DFT results

Formula; Space group; Case; Functional; Result
trigonal Ag2 Ge1 O6 Te1; No. 163; calculated at 300 K; DFT (r2SCAN); "wavenumber below which modes carry 50% of the heat in a polycrystal with 100 nm grains 174 cm⁻¹; wavenumber below which modes carry 90% of the heat in a polycrystal with 100 nm grains 346 cm⁻¹"
tetragonal Ag1 Ga1 Te4 Zn2; No. 121; calculated at 300 K; r2SCAN+rVV10; "wavenumber below which modes carry 50% of the heat in a polycrystal with 100 nm grains 39 cm⁻¹; wavenumber below which modes carry 90% of the heat in a polycrystal with 100 nm grains 94 cm⁻¹"
Ca3NiMnO6; R-3c; at 300 K; r2SCAN+U; "wavenumber below which modes carry 50% of the heat in a polycrystal with 100 nm grains 99 cm⁻¹; wavenumber below which modes carry 90% of the heat in a polycrystal with 100 nm grains 271 cm⁻¹"
cubic Cl2 Hg3 Se2; No. 199; calculated at 300 K; r2SCAN+rVV10; "wavenumber below which modes carry 50% of the heat in a polycrystal with 100 nm grains 16 cm⁻¹; wavenumber below which modes carry 90% of the heat in a polycrystal with 100 nm grains 68 cm⁻¹"
CuIn5Se8; P-42m; at 600 K; r2SCAN+rVV10; "wavenumber below which modes carry 50% of the heat in a polycrystal with 100 nm grains 34 cm⁻¹; wavenumber below which modes carry 90% of the heat in a polycrystal with 100 nm grains 67 cm⁻¹"
MgScCrS4; Imma; at 300 K; DFT (r2SCAN); "wavenumber below which modes carry 50% of the heat in a polycrystal with 100 nm grains 79 cm⁻¹; wavenumber below which modes carry 90% of the heat in a polycrystal with 100 nm grains 215 cm⁻¹"
wurtzite magnesia; No. 186; calculated at 600 K; DFT (r2SCAN); "wavenumber below which modes carry 50% of the heat in a polycrystal with 100 nm grains 209 cm⁻¹; wavenumber below which modes carry 90% of the heat in a polycrystal with 100 nm grains 382 cm⁻¹"
Mg2HgCdSe4; I-42m; at 300 K; r2SCAN+rVV10; "wavenumber below which modes carry 50% of the heat in a polycrystal with 100 nm grains 63 cm⁻¹; wavenumber below which modes carry 90% of the heat in a polycrystal with 100 nm grains 106 cm⁻¹"
trigonal C2 Na2 Pt1; No. 164; calculated at 600 K; DFT (r2SCAN); "wavenumber below which modes carry 50% of the heat in a polycrystal with 100 nm grains 62 cm⁻¹; wavenumber below which modes carry 90% of the heat in a polycrystal with 100 nm grains 590 cm⁻¹"
tetragonal Be2 S1 Se1; No. 122; calculated at 600 K; DFT (r2SCAN); "wavenumber below which modes carry 50% of the heat in a polycrystal with 100 nm grains 112 cm⁻¹; wavenumber below which modes carry 90% of the heat in a polycrystal with 100 nm grains 229 cm⁻¹"
cubic Ga1 Li1 Ni1 Zr1; No. 216; calculated at 300 K; DFT (r2SCAN); "wavenumber below which modes carry 50% of the heat in a polycrystal with 100 nm grains 121 cm⁻¹; wavenumber below which modes carry 90% of the heat in a polycrystal with 100 nm grains 177 cm⁻¹"
Lu(OH)2Cl; P21/m; at 300 K; r2SCAN+rVV10; wavenumber below which modes carry 50% of the heat in a polycrystal with 100 nm grains 73 cm⁻¹
weberite Naples yellow; No. 46; calculated at 300 K; DFT (r2SCAN); "wavenumber below which modes carry 50% of the heat in a polycrystal with 100 nm grains 94 cm⁻¹; wavenumber below which modes carry 90% of the heat in a polycrystal with 100 nm grains 408 cm⁻¹"
orthorhombic manganese metasilicate (MnSiO₃); No. 60; calculated at 300 K; r2SCAN+U; "wavenumber below which modes carry 50% of the heat in a polycrystal with 100 nm grains 131 cm⁻¹; wavenumber below which modes carry 90% of the heat in a polycrystal with 100 nm grains 500 cm⁻¹"
trigonal Ge1 O6 Sr1 Te1; No. 149; calculated at 600 K; DFT (r2SCAN); "wavenumber below which modes carry 50% of the heat in a polycrystal with 100 nm grains 88 cm⁻¹; wavenumber below which modes carry 90% of the heat in a polycrystal with 100 nm grains 313 cm⁻¹"
triclinic Ba1 Fe2 O14 P4; No. 2; calculated at 300 K; r2SCAN+U; "wavenumber below which modes carry 50% of the heat in a polycrystal with 100 nm grains 85 cm⁻¹; wavenumber below which modes carry 90% of the heat in a polycrystal with 100 nm grains 262 cm⁻¹"
monoclinic O8 Sr3 Ta2; No. 15; calculated at 300 K; DFT (r2SCAN); "wavenumber below which modes carry 50% of the heat in a polycrystal with 100 nm grains 53 cm⁻¹; wavenumber below which modes carry 90% of the heat in a polycrystal with 100 nm grains 170 cm⁻¹"
CoMn2Ti2S8; C2/m; at 300 K; DFT (r2SCAN); "wavenumber below which modes carry 50% of the heat in a polycrystal with 100 nm grains 71 cm⁻¹; wavenumber below which modes carry 90% of the heat in a polycrystal with 100 nm grains 168 cm⁻¹"
Ba2AlSbO6; Fm-3m; at 600 K; DFT (r2SCAN); "wavenumber below which modes carry 50% of the heat in a polycrystal with 100 nm grains 97 cm⁻¹; wavenumber below which modes carry 90% of the heat in a polycrystal with 100 nm grains 359 cm⁻¹"
La6CrGe2S14; P1; at 600 K; DFT (r2SCAN); "wavenumber below which modes carry 50% of the heat in a polycrystal with 100 nm grains 36 cm⁻¹; wavenumber below which modes carry 90% of the heat in a polycrystal with 100 nm grains 83 cm⁻¹"
Er(SeO3)Cl; Pnma; at 300 K; DFT (r2SCAN); "wavenumber below which modes carry 50% of the heat in a polycrystal with 100 nm grains 48 cm⁻¹; wavenumber below which modes carry 90% of the heat in a polycrystal with 100 nm grains 172 cm⁻¹"
monoclinic O6 Sc1 V2; No. 8; calculated at 300 K; r2SCAN+U; "wavenumber below which modes carry 50% of the heat in a polycrystal with 100 nm grains 93 cm⁻¹; wavenumber below which modes carry 90% of the heat in a polycrystal with 100 nm grains 537 cm⁻¹"
monoclinic Co1 Mg2 O8 Ta2; No. 15; calculated at 300 K; r2SCAN+U; "wavenumber below which modes carry 50% of the heat in a polycrystal with 100 nm grains 73 cm⁻¹; wavenumber below which modes carry 90% of the heat in a polycrystal with 100 nm grains 347 cm⁻¹"
hexagonal Al1 In1 O3; No. 194; calculated at 600 K; DFT (r2SCAN); "wavenumber below which modes carry 50% of the heat in a polycrystal with 100 nm grains 138 cm⁻¹; wavenumber below which modes carry 90% of the heat in a polycrystal with 100 nm grains 374 cm⁻¹"
SrMnO3; C2221; at 600 K; r2SCAN+U; "wavenumber below which modes carry 50% of the heat in a polycrystal with 100 nm grains 152 cm⁻¹; wavenumber below which modes carry 90% of the heat in a polycrystal with 100 nm grains 497 cm⁻¹"
orthorhombic Mg1 O4 Te1; No. 65; calculated at 300 K; DFT (r2SCAN); "wavenumber below which modes carry 50% of the heat in a polycrystal with 100 nm grains 149 cm⁻¹; wavenumber below which modes carry 90% of the heat in a polycrystal with 100 nm grains 368 cm⁻¹"
SrCrAsO6; P312; at 600 K; r2SCAN+U; "wavenumber below which modes carry 50% of the heat in a polycrystal with 100 nm grains 74 cm⁻¹; wavenumber below which modes carry 90% of the heat in a polycrystal with 100 nm grains 239 cm⁻¹"
monoclinic Mg1 O6 Si2 V1; No. 15; calculated at 300 K; r2SCAN+U; "wavenumber below which modes carry 50% of the heat in a polycrystal with 100 nm grains 123 cm⁻¹; wavenumber below which modes carry 90% of the heat in a polycrystal with 100 nm grains 310 cm⁻¹"
trigonal Br6 Fe1 Ir1; No. 163; calculated at 600 K; r2SCAN+U+rVV10; "wavenumber below which modes carry 50% of the heat in a polycrystal with 100 nm grains 37 cm⁻¹; wavenumber below which modes carry 90% of the heat in a polycrystal with 100 nm grains 79 cm⁻¹"
La3AgGeTe7; P63; at 300 K; r2SCAN+rVV10; "wavenumber below which modes carry 50% of the heat in a polycrystal with 100 nm grains 28 cm⁻¹; wavenumber below which modes carry 90% of the heat in a polycrystal with 100 nm grains 77 cm⁻¹"
cubic Cr4 In1 Mn1 Se8; No. 216; calculated at 300 K; DFT (r2SCAN); "wavenumber below which modes carry 50% of the heat in a polycrystal with 100 nm grains 54 cm⁻¹; wavenumber below which modes carry 90% of the heat in a polycrystal with 100 nm grains 124 cm⁻¹"
monoclinic B2 Ca2 Mg1 O6; No. 12; calculated at 600 K; DFT (r2SCAN); "wavenumber below which modes carry 50% of the heat in a polycrystal with 100 nm grains 122 cm⁻¹; wavenumber below which modes carry 90% of the heat in a polycrystal with 100 nm grains 414 cm⁻¹"